LiAg3SeS in P-6m2 was studied in DFT-r2SCAN, where its volume of the conventional unit cell equals 265.7 Å³ and its number of formula units Z equals 2.
MgHf2Ir in Fm-3m was studied in AM05+SOC, where its unit cell volume equals 289.5 Å³ and its number of formula units Z equals 4.
Within DFT-r2SCAN, C49-titanium disilicide is found to have a unit-cell volume of 169.9 Å³, a number of formula units Z of 4 and a volume per atom of 14.16 Å³.
Si$_8$C$_7$Ge in P3m1 was studied in DFT (LDA), where its unit cell volume equals 185.8 Å³, its number of formula units Z equals 1 and its volume per atom equals 11.61 Å³.
YAu in Cmcm was studied in rMS-RPBEl, where its unit cell volume equals 191.5 Å³ and its number of formula units Z equals 4.
Within DFT-PBEsol, Zr$_2$Ti$_2$Cu$_3$ in P6/mmm is found to have a cell volume V (Z = 1) of 107.9 Å³.
Within DFT-r2SCAN, SnGe in Pmm2 is found to have a volume of the unit cell (8 atoms) of 230.7 Å³ and a volume per atom of 28.84 Å³.
Within r2SCAN+rVV10, Ni$_2$MoSe$_5$ in P3m1 is found to have a cell volume of 1217 Å³ and a number of formula units Z of 8.
Within DFT-HSE06, Li2SiN2 in P-3m1 is found to have a unit cell volume of 38.75 Å³, a number of atoms in the cell of 5 and a volume per atom of 7.750 Å³.
CH$_2$BPS in P3m1 was studied in r2SCAN+rVV10, where its conventional cell volume (Z = 1) equals 71.76 Å³.
Within DFT-r2SCAN, Rb$_2$LiAsF$_6$ in Fm-3m is found to have a volume of the conventional unit cell (Z = 4) of 583.3 Å³.
Within DFT-r2SCAN, Sc$_7$Pd$_2$Te$_2$ in Imm2 is found to have a unit cell volume of 495.7 Å³ and a number of atoms in the cell of 22.
Within r2SCAN+rVV10, Tl$_2$Se$_4$Cl in C2 is found to have a cell volume of 843.4 Å³ and a number of formula units Z of 4.
Within r2SCAN+rVV10, ZnSn$_2$Cl$_6$ in C2 is found to have a unit cell volume (Z = 2) of 489.1 Å³.
Within DFT-PBE, SnSrTi2O6 in P4mm is found to have a cell volume V (10 atoms) of 134.1 Å³.
Within DFT (LDA), B2 ScCu in Pm-3m is found to have a unit cell volume of 31.73 Å³ and a number of atoms in the cell of 2.